- ScIn2GaN4 (space group P3m1): CHGNet 0.3.0 (machine-learned potential) volume of the conventional unit cell 117.4 Å³, number of formula units Z 1, volume per atom 14.68 Å³